rhombohedral Be2CdZn2S5 (beryllium cadmium zinc sulfide) (R3m, No. 160) was studied in optB86b-vdW, where its calculated VBM–CBM gap equals 2.11 eV.
Within DFT (r2SCAN), Y3Ag5Al6 (Immm) (remark: metallic, and in good metals electrons carry most of the heat) is found to have a B/G ratio of 1.94, a longitudinal elastic wave velocity (vl) of 5.08 km s⁻¹, a shear wave velocity of 2.81 km s⁻¹, a mean sound speed of 3.13 km s⁻¹, a T_Debye of 346 K and a κ_min of 0.82 W m⁻¹ K⁻¹.